Q: What does r²SCAN with HSE06 band edges give for a potassium-for-barium substitution in Ba₃ZnNb₂O₉ in P3̄m1 (site 2d at 1/3 2/3 0.34)?
A: The unpaired electrons (charge +1) is 0.00, the unpaired electrons (charge 0) is 1 and the unpaired electrons (charge -1) is 0.00.

Q: What does r²SCAN with HSE06 band edges give for a missing tantalum atom in double perovskite Sr₂YTaO₆?
A: The unpaired electrons (charge +2) is 1, the unpaired electrons (charge -1) is 0.00, the unpaired electrons (charge -4) is 1 and the unpaired electrons (charge -5) is 0.00.